| compound | space group | theory | Θ<sub>CW</sub> [K] |
|---|---|---|---|
| orthorhombic Rb<sub>3</sub>FeS<sub>3</sub> | Cmce | r2SCAN meta-GGA | -621 |
| trigonal NaMoTeO<sub>6</sub> | P-31c | r2SCAN meta-GGA | -136 |
| CrN | Cmcm | r2SCAN meta-GGA | -1130 |
| monoclinic C<sub>4</sub>H<sub>12</sub>N<sub>2</sub>O<sub>10</sub>P<sub>2</sub>V<sub>2</sub> | P2<sub>1</sub>/c | r2SCAN+U+rVV10 | -3.5 |